Within r2SCAN, Hf2CoSb (P21/m) is found to have a density of states at the Fermi level of 0.50 per eV per atom. calcium hafnate (CaHfO3) (R3c) was studied in r2SCAN0, where its ΔHf equals -3.68 eV per atom. As measured, CaHfO3 (Pnma) has a formation enthalpy of -433 kcal/mol (298 K). Within PET-OMAD-S (machine-learned potential), In2HgTeSe3 (Cm) is found to have a volume of 30.0 Å³/atom. Within r2SCAN+D3(BJ), gray arsenic (+2% [1-100] uniaxial strain, lateral dimensions fixed) (remark: without LO-TO splitting) is found to have a highest phonon wavenumber at q = 0 (without LO–TO splitting) of 257 cm^-1. When unstrained As (R-3m) is measured, the highest zone-centre phonon is 257 cm⁻¹ (A1g mode, crystalline As, Raman spectroscopy). Bi on GaP(110) was studied in r2SCAN with HSE06 band edges (remark: this method failed a lab check: a barrier's change between two contacts on one III–V crystal; this method failed a lab check: a barrier's change between two nitrides or other such compounds on Si or Ge), where its n-type SBH equals 1.39 eV and its p-type SBH equals 0.85 eV. Ca4MgNi3Si8O24 (C2) was studied in r2SCAN+U and HSE06, where its wavenumber of the highest-lying longitudinal polar phonon equals 1131 cm^-1. Within r2SCAN with spin–orbit coupling, electron transport in PdGeSeS2 (C2/m) is found to have a S at carrier concentration 1e+18 cm⁻³ and T = 600 K of -597 μV/K, a S at carrier concentration 1e+19 cm⁻³ and T = 600 K of -400 μV/K, a S at carrier concentration 1e+20 cm⁻³ and T = 600 K of -218 μV/K and a S at carrier concentration 1e+21 cm⁻³ and T = 600 K of -97 μV/K. the ZnSe0.875Te0.125/ZnS0.75Te0.25 heterojunction, strained to GaAs (001) was studied in HSE06 with spin–orbit coupling, where its conduction band offset (second layer relative to the first layer) equals 0.099 eV, its valence band offset (first layer relative to the second layer) equals 0.042 eV, its calculated bandgap of the first layer equals 2.072 eV and its calculated bandgap of the second layer equals 2.212 eV. InZrSc2N (P4/mmm) was studied in r2SCAN (remark: metallic, and in good metals electrons carry most of the heat), where its bulk-to-shear modulus ratio equals 1.45, its longitudinal wave velocity equals 6.45 km s⁻¹, its S-wave velocity VS equals 3.87 km s⁻¹, its Debye sound velocity vD equals 4.28 km s⁻¹, its Debye temperature equals 488 K and its minimum lattice thermal conductivity equals 1.2 W/(m·K). Within EAM (force field), Mo5Ta2 (R-3m) (+2% isotropic strain within the (10-10) plane) is found to have a volume of 16.6 Å³/atom. In4SnS8 (R3m) was studied in phonons at Γ and the response to a field (r2SCAN+rVV10), where its static dielectric constant used in AMSET equals 12.4 and its effective POP energy equals 36 meV. Within r2SCAN, CaPtGaAl2 (I4mm) is found to have a ΔHf of -0.82 eV per atom. Within r2SCAN, TiPN3 (Amm2) is found to have a N a-axis RMS displacement at 298 K of 0.064 Å, an rms displacement u_rms of N along [010] at T = 298 K of 0.088 Å and a √⟨u_c²⟩ of N at 298 K of 0.100 Å. Within r2SCAN+rVV10, C10H16N2O8 (P-1) is found to have a bulk-to-shear modulus ratio of 2.71, a longitudinal wave velocity of 4.44 km s⁻¹, a S-wave velocity VS of 2.21 km s⁻¹, a Debye sound velocity vD of 2.48 km s⁻¹, a Debye temperature of 364 K and a minimum lattice thermal conductivity of 1.2 W/(m·K). Within PBEsol, Au7Ni2Sn2Sb (P-3m1) is found to have a ΔHf of 0.02 eV per atom. NaSbSe2 (C2/c) was studied in HSE06, where its calculated minimum direct band gap equals 0.90 eV, its calculated Eg^SOC equals 0.80 eV and its calculated SOC-corrected minimum direct gap equals 0.80 eV. As measured, NaSbSe2 (Fm-3m) has a band gap of 1.3 eV (298 K, approximate). Within r2SCAN, Cd2PCl2 (P21/c) is found to have an ω_max of 474 cm^-1, a centroid of the phonon DOS of 158 cm^-1, a Debye temperature θD from the average phonon frequency of 303 K, a maximum phonon gap of 107 cm^-1, a zero-point vibrational energy of 29.3 meV per atom and a constant-volume specific heat (Cv, 298 K) of 0.357 kJ/(kg K). Zn4CdS2Te3 (R3m) was studied in PET-OMAD-S (machine-learned potential) (remark: without LO-TO splitting), where its highest phonon wavenumber at q = 0 (without LO–TO splitting) equals 317 cm^-1. Within r2SCAN, Pt2CaSi4 (Pnma) is found to have a mean Bader charge on calcium atoms of 1.34 e, a mean Bader charge on platinum atoms of -1.72 e and a mean Bader charge on silicon atoms of 0.53 e. CdCaSrAsP (Cmc21) was studied in r2SCAN+rVV10 shifted to the HSE06 gap, where its calculated onset–gap separation (E_onset − E_gap) equals 0.16 eV, its direct optical absorption onset E_onset at 10 μm⁻¹ equals 2.53 eV, its direct absorption coefficient at 589 nm equals 3.3 per μm and its ideal solar cell efficiency for a 0.5 μm thick absorber with direct absorption only equals 25.1 %. Pt2YLa2 (P4/mbm) was studied in r2SCAN, where its La 5d orbital occupancy per atom equals 2.2, its centre of gravity of the occupied La 5d states with respect to the Fermi energy equals -2.46 eV, its La 4f orbital occupancy per atom equals 0.2, its centre of gravity of the occupied La 4f states with respect to the Fermi energy equals -2.26 eV, its Y 4d orbital occupancy per atom equals 1.9 and its centre of gravity of the occupied Y 4d states with respect to the Fermi energy equals -1.83 eV. AgPdCa4(110) surface (P4/mcc) (thickness t = 10.4 Å) was studied in HISS, where its average DOS within approximately ±0.2 eV of the Fermi level equals 0.519 states/eV per atom. Within r2SCAN, Sc3CoC4 on c-BN(001) is found to have an interfacial energy of 2.05 J/m^2. Within r2SCAN+rVV10, C15H13IN2OS (P-1) is found to have a VB1–VB2 splitting of 0.06 eV.